First-principles data

r2SCAN predicts that Ti₄Mo₃Ni (space group Pmmm, no. 47) has an energy above the ground-state hull of 62 meV per atom, an energy of cohesion of 5.17 eV per atom, a total density of states (TDOS) at EF of 1.09 per eV per atom, a bare Sommerfeld coefficient of 20.56 mJ/(mol K²) and a crystallographic density Dx of 7.39 g/cm3.
PBEsol+DMFT gives HfTiMoCo (space group P4mm) a Sommerfeld constant of 12.672 mJ/(mol K²).
PBEsol+DMFT gives Pd₂NiSi₄ (space group C2/m, no. 12) a Sommerfeld constant of 5.579 mJ/(mol K²).
r2SCAN predicts that Fe₂Al₃Si (space group Fd3̄m, no. 227) has an energy above the ground-state hull of 8 meV per atom, an energy of cohesion of 4.38 eV per atom, a total density of states (TDOS) at EF of 0.32 per eV per atom, a bare Sommerfeld coefficient of 4.50 mJ/(mol K²) and a crystallographic density Dx of 4.75 g/cm3.
r2SCAN predicts that Gd(SO₄)(OH) (space group P2₁/c, no. 14) has a heat capacity Cv at 50 K of 23.2 J/(mol K), a heat capacity Cv at 100 K of 56.8 J/(mol K), a heat capacity Cv at 200 K of 98.4 J/(mol K), a heat capacity Cv at 298 K of 124.8 J/(mol K), a heat capacity Cv at 600 K of 164.8 J/(mol K) and a heat capacity Cv at 1000 K of 181.6 J/(mol K).
r2SCAN predicts that Ba₂SrPt₂ (space group P4/mbm, no. 127) has an energy above the ground-state hull of 60 meV per atom, an energy of cohesion of 4.18 eV per atom, a total density of states (TDOS) at EF of 0.31 per eV per atom, a bare Sommerfeld coefficient of 3.60 mJ/(mol K²), a crystallographic density Dx of 7.82 g/cm3 and a heat of formation with spin-orbit effects included of -0.673 eV per atom.
r2SCAN, harmonic gives Ca₃MnN₃ (space group P6₃/m, no. 176) a r2SCAN ratio of the top to the bottom of the first phonon gap (1 if gapless) of 1.04, an E_ZPE (r2SCAN) of 58.6 meV per atom and a r2SCAN phonon entropy Sph(298 K) of 147.7 J/(mol K).
r2SCAN gives Cu2InBSe4 (space group I-4) a mean coefficient of linear thermal expansion at T = 300 K of 9.861 ppm/K, a macroscopic Grüneisen parameter at 300 K of 1.215, a Cp(300 K) of 183.44 J/(mol K) and an entropy S at T = 298.15 K of 271.20 J/(mol K).
PBEsol+DMFT gives BaVSe3 (space group Pm-3m) a Sommerfeld constant of 23.440 mJ/(mol K²).
r2SCAN gives EuCdPb (space group P6₃mc, no. 186) an energy above the ground-state hull of 0.0 meV per atom, an energy of cohesion of 2.59 eV per atom, a total density of states (TDOS) at EF of 0.13 per eV per atom, a bare Sommerfeld coefficient of 0.96 mJ/(mol K²), a crystallographic density Dx of 8.99 g/cm3 and a heat of formation with spin-orbit effects included of -0.579 eV per atom.
r2SCAN predicts that CrNi₂Zn (space group P4/mmm, no. 123) has an energy above the ground-state hull of 6 meV per atom, an energy of cohesion of 3.69 eV per atom, a total density of states (TDOS) at EF of 0.68 per eV per atom, a bare Sommerfeld coefficient of 6.40 mJ/(mol K²) and a crystallographic density Dx of 8.39 g/cm3.
r2SCAN+rVV10 predicts that AlPSe (space group C2/m, no. 12) has a S_vib at 50 K of 10.5 J/(mol K), a S_vib at 100 K of 28.5 J/(mol K), a S_vib at 200 K of 60.9 J/(mol K), a S_vib at 298 K of 85.8 J/(mol K), a S_vib at 600 K of 134.4 J/(mol K) and a S_vib at 1000 K of 171.6 J/(mol K).
r2SCAN predicts that BaRhP (space group P2₁3, no. 198) has an energy above the ground-state hull of 0.0 meV per atom, an energy of cohesion of 4.75 eV per atom, a total density of states (TDOS) at EF of 0.27 per eV per atom, a bare Sommerfeld coefficient of 1.95 mJ/(mol K²) and a crystallographic density Dx of 6.56 g/cm3.
r2SCAN+U gives Ti₂VO₄ (space group Fdd2, no. 43) a heat capacity Cv at 50 K of 9.1 J/(mol K), a heat capacity Cv at 100 K of 42.0 J/(mol K), a heat capacity Cv at 200 K of 102.2 J/(mol K), a heat capacity Cv at 298 K of 133.7 J/(mol K), a heat capacity Cv at 600 K of 162.4 J/(mol K) and a heat capacity Cv at 1000 K of 170.1 J/(mol K).
r2SCAN, quasi-harmonic to first order, at constant pressure, with the electrons' part, if any gives LiTa₃B₈ (space group P6/mmm, no. 191) a heat capacity at constant pressure at 300 K (r2SCAN) of 197 J/(mol K).
PBEsol+DMFT predicts that NbW (space group Cmmm, no. 65) (P = 10 GPa) has a Sommerfeld constant of 2.652 mJ/(mol K²).
r2SCAN gives BaMg₂P₂ (space group Fddd, no. 70) a lowest q = 0 optical phonon frequency ν_opt (minus sign if imaginary) of 44.29 cm-1, a mean coefficient of linear thermal expansion at T = 300 K of 11.56 ppm/K, a macroscopic Grüneisen parameter at 300 K of 1.251, a Cp(300 K) of 114.50 J/(mol K) and an entropy S at T = 298.15 K of 153.25 J/(mol K).
r2SCAN predicts that V₈Au (space group I4/mmm, no. 139) has an energy above the ground-state hull of 0.0 meV per atom, an energy of cohesion of 4.60 eV per atom, a total density of states (TDOS) at EF of 0.93 per eV per atom, a bare Sommerfeld coefficient of 19.71 mJ/(mol K²), a crystallographic density Dx of 8.17 g/cm3 and a heat of formation with spin-orbit effects included of -0.081 eV per atom.
r2SCAN predicts that orthorhombic Y₃Ge₅ has a heat capacity Cv at 50 K of 68.0 J/(mol K), a heat capacity Cv at 100 K of 140.8 J/(mol K), a heat capacity Cv at 200 K of 181.6 J/(mol K), a heat capacity Cv at 298 K of 191.2 J/(mol K), a heat capacity Cv at 600 K of 197.6 J/(mol K) and a heat capacity Cv at 1000 K of 198.4 J/(mol K).
r2SCAN gives Sc₂MgPt₄In (space group P4/mmm, no. 123) an energy above the ground-state hull of 13 meV per atom, an energy of cohesion of 5.43 eV per atom, a total density of states (TDOS) at EF of 0.48 per eV per atom, a bare Sommerfeld coefficient of 9.12 mJ/(mol K²), a crystallographic density Dx of 12.25 g/cm3 and a heat of formation with spin-orbit effects included of -1.033 eV per atom.
r2SCAN predicts that Cu₃Sn with 12 of 30 Cu atoms replaced by Au (remark: it fails the test of stability) has a relative formation volume of -6.12 %, an energy of formation ΔEf of -0.0258 eV/atom and a signed distance to the convex hull of competing phases (negative if stable) of 0.079 eV/atom.
r2SCAN gives TbRh₃C (space group Pm3̄m, no. 221) an energy above the ground-state hull of 12 meV per atom, a total density of states (TDOS) at EF of 0.10 per eV per atom, a bare Sommerfeld coefficient of 1.20 mJ/(mol K²) and a crystallographic density Dx of 11.13 g/cm3.
r2SCAN gives zinc orthoarsenite (Zn3As2O6) (space group P2₁/c, no. 14) a heat capacity Cv at 50 K of 51 J/(mol K), a heat capacity Cv at 100 K of 107 J/(mol K), a heat capacity Cv at 200 K of 175 J/(mol K), a heat capacity Cv at 298 K of 213 J/(mol K), a heat capacity Cv at 600 K of 255 J/(mol K) and a heat capacity Cv at 1000 K of 267 J/(mol K).
r2SCAN predicts that V2IrPd3 (space group Pmm2) has an energy above the ground-state hull of 78 meV per atom, an energy of cohesion of 5.10 eV per atom, a total density of states (TDOS) at EF of 0.73 per eV per atom, a bare Sommerfeld coefficient of 10.32 mJ/(mol K²), a crystallographic density Dx of 11.92 g/cm3 and a heat of formation with spin-orbit effects included of -0.307 eV per atom.
r2SCAN predicts that HfFeNiAl (space group F4̄3m, no. 216) has an energy above the ground-state hull of 88 meV per atom, an energy of cohesion of 5.25 eV per atom, a total density of states (TDOS) at EF of 0.42 per eV per atom, a bare Sommerfeld coefficient of 4.00 mJ/(mol K²), a crystallographic density Dx of 9.58 g/cm3 and a heat of formation with spin-orbit effects included of -0.434 eV per atom.
r2SCAN+rVV10 gives TaSeAt (space group F4̄3m, no. 216) an energy above the ground-state hull of 0.0 meV per atom, a total density of states (TDOS) at EF of 0.64 per eV per atom, a bare Sommerfeld coefficient of 4.56 mJ/(mol K²), a crystallographic density Dx of 9.51 g/cm3 and a heat of formation with spin-orbit effects included of -0.556 eV per atom.
PBEsol+DMFT gives Ca₂RuCuO₆ (space group R3, no. 146) a Sommerfeld constant of 54.63 mJ/(mol K²).
PBEsol+DMFT predicts that RuCoAl2 (space group P4/mmm) (on the lattice of FeCoAl2) has a Sommerfeld constant of 3.924 mJ/(mol K²).
r2SCAN+U+rVV10 predicts that V₂Te₂O₇F₂ (space group P1̄, no. 2) has a heat capacity Cv at 50 K of 42 J/(mol K), a heat capacity Cv at 100 K of 109 J/(mol K), a heat capacity Cv at 200 K of 199 J/(mol K), a heat capacity Cv at 298 K of 246 J/(mol K), a heat capacity Cv at 600 K of 298 J/(mol K) and a heat capacity Cv at 1000 K of 313 J/(mol K).
r2SCAN gives UFe₄Al₈ (space group I4/mmm, no. 139) a heat capacity per unit mass at 300 K of 0.439 J/(g K) and a Cel of 5 J/(mol K).
r2SCAN predicts that Y₂Rh₂Sb (space group Immm, no. 71) has an energy above the ground-state hull of 39 meV per atom, an energy of cohesion of 5.32 eV per atom, a total density of states (TDOS) at EF of 0.39 per eV per atom, a bare Sommerfeld coefficient of 4.65 mJ/(mol K²), a crystallographic density Dx of 7.95 g/cm3 and a heat of formation with spin-orbit effects included of -0.981 eV per atom.
PBEsol+DMFT gives Ir₂Ni (space group P3̄m1, no. 164) (uniaxial strain ε = +2% along [112̄0]) a Sommerfeld constant of 10.755 mJ/(mol K²).